Compound; Symmetry; Method; Result; experimental value
Sr2As; Pnnm; r²SCAN+rVV10; "formation energy relative to the convex hull 102 meV/atom; cohesive energy Ec 3.36 eV atom⁻¹; crystallographic density Dx 3.40 g/cm^3"; -
AgTe3I; Pmna; r²SCAN+rVV10; "formation energy relative to the convex hull 2 meV/atom; cohesive energy Ec 2.54 eV atom⁻¹; crystallographic density Dx 6.01 g/cm^3; ΔHf (incl. SOC) -0.109 eV atom⁻¹"; -
copper germanate; P2₁/c; r²SCAN; "formation energy relative to the convex hull 80 meV/atom; cohesive energy Ec 4.58 eV atom⁻¹; crystallographic density Dx 5.99 g/cm^3"; CuGeO3 (Pmma): density 5.1 g/cm³ (300 K)
AsO₁₂Pu₃Rb₂; P1; r²SCAN; "formation energy relative to the convex hull 96 meV/atom; cohesive energy Ec 5.04 eV atom⁻¹; crystallographic density Dx 6.23 g/cm^3; ΔHf (incl. SOC) -2.433 eV atom⁻¹"; -
LaO₈P₂Rb₃; P3̄m1; r²SCAN; "formation energy relative to the convex hull 42 meV/atom; cohesive energy Ec 5.31 eV atom⁻¹; crystallographic density Dx 4.00 g/cm^3"; -
strontium aluminum niobate; Fm3̄m; r²SCAN; "formation energy relative to the convex hull 0.0 meV/atom; cohesive energy Ec 6.36 eV atom⁻¹; crystallographic density Dx 5.50 g/cm^3"; -
K2MoOCl5; I4mm; r²SCAN+U+rVV10; "formation energy relative to the convex hull 22 meV/atom; crystallographic density Dx 2.74 g/cm^3"; -
Rb2SnI2Br2; I4/mmm; r²SCAN+rVV10; "formation energy relative to the convex hull 33 meV/atom; cohesive energy Ec 2.91 eV atom⁻¹; crystallographic density Dx 3.91 g/cm^3; ΔHf (incl. SOC) -1.332 eV atom⁻¹"; -